{"compound": "trigonal SrTa₂S₆", "space_group": "P-31m, trigonal", "method": "DFT-r2SCAN", "cell volume V [Å³]": 224.4, "number of formula units Z": 1}
{"compound": "triclinic PbSiGe₁₀", "space_group": "P1, triclinic", "method": "RPBE", "cell volume V (Z = 1) [Å³]": 276.9, "volume per atom [Å³]": 23.07}
{"compound": "trigonal CdHgTe₂", "space_group": "P3m1, trigonal", "method": "PET-OMAD-S (machine-learned potential)", "cell volume V [Å³]": 137.7, "number of formula units Z": 1, "volume per atom [Å³]": 34.44}
{"compound": "zinc blende BeSe", "method": "DFT-r2SCAN", "cell volume V [Å³]": 138.0, "number of formula units Z": 4}
{"compound": "rhombohedral WNb₂Mo₄", "space_group": "R3m, rhombohedral", "method": "DFT-HSE06", "cell volume V (hexagonal axes) [Å³]": 348.0, "number of atoms in the cell": 21, "volume per atom [Å³]": 16.57}
{"compound": "monoclinic HfSiO₄", "space_group": "Pc, monoclinic", "method": "SevenNet-l3i5 (machine-learned potential)", "cell volume V (Z = 2) [Å³]": 119.5}
{"compound": "orthorhombic La₂Pt₃In₃", "space_group": "Amm2, orthorhombic", "method": "DFT-r2SCAN", "cell volume V (Z = 2) [Å³]": 373.8}
{"compound": "monoclinic TiGe₂O₆", "space_group": "C2, monoclinic", "method": "PET-OMAD-S+D3(BJ) (machine-learned potential)", "cell volume V (18 atoms) [Å³]": 258.1, "volume per atom [Å³]": 14.34}
{"compound": "monoclinic GaAlO₃", "space_group": "Cm, monoclinic", "method": "PW91", "cell volume V (Z = 4) [Å³]": 209.4, "volume per atom [Å³]": 10.47}
{"compound": "trigonal AgGaP₂Se₆", "space_group": "P-31c, trigonal", "method": "r²SCAN+rVV10", "cell volume V (Z = 2) [Å³]": 471.2, "volume per atom [Å³]": 23.56}
{"compound": "orthorhombic Ca₆As₃O", "space_group": "Cmc2₁, orthorhombic", "method": "r²SCAN+rVV10", "cell volume V [Å³]": 1085, "number of atoms in the cell": 40}
{"compound": "h-BN-type ZnO", "space_group": "P63/mmc", "method": "DFT-PBEsol", "cell volume V [Å³]": 45.49, "number of formula units Z": 2}
{"compound": "Cd2Zn2TeSe3", "space_group": "C2", "method": "DFT-r2SCAN", "cell volume V [Å³]": 432.0, "number of atoms in the cell": 16}
{"compound": "orthorhombic CoP₂", "space_group": "Pnnm, orthorhombic", "method": "r²SCAN+rVV10", "cell volume V [Å³]": 77.22, "number of formula units Z": 2}
{"compound": "tetragonal CSe₂", "space_group": "P4₂/mnm, tetragonal", "method": "PET-OMAD-S+D3(BJ) (machine-learned potential)", "cell volume V (Z = 2) [Å³]": 156.7}
{"compound": "tetragonal ordered CdS₀.₅Se₀.₅", "space_group": "P4/nmm, tetragonal", "method": "DFT-PBEsol", "cell volume V (8 atoms) [Å³]": 168.0}
{"compound": "cubic LiHfPtGa", "space_group": "F-43m, cubic", "method": "DFT (LDA)", "cell volume V (16 atoms) [Å³]": 234.4, "volume per atom [Å³]": 14.65}
{"compound": "NiSe6Br2", "space_group": "P-1", "method": "r²SCAN+rVV10", "cell volume V [Å³]": 233.6, "number of atoms in the cell": 9, "volume per atom [Å³]": 25.96}
{"compound": "trigonal LaPt₂PdSi₂", "space_group": "P-3m1, trigonal", "method": "DFT-PBEsol", "cell volume V [Å³]": 106.0, "number of formula units Z": 1}
{"compound": "Zn9Li", "space_group": "P4/mmm", "method": "DFT-r2SCAN", "cell volume V [Å³]": 143.9, "number of atoms in the cell": 10}
{"compound": "alpha-SnS", "method": "PBE+D3", "cell volume V [Å³]": 190.1, "number of atoms in the cell": 8}
{"compound": "tetragonal MgSnO₂", "space_group": "P4mm, tetragonal", "method": "PBE+D3(BJ)", "cell volume V (Z = 1) [Å³]": 68.37}
{"compound": "Cr5Ge3", "space_group": "I4/mcm", "method": "DFT (LDA)", "cell volume V [Å³]": 382.7, "number of atoms in the cell": 32, "volume per atom [Å³]": 11.96}
{"compound": "tetragonal ScPt₅Sn₂", "space_group": "I4/mmm, tetragonal", "method": "DFT-r2SCAN", "cell volume V (Z = 2) [Å³]": 273.2, "volume per atom [Å³]": 17.07}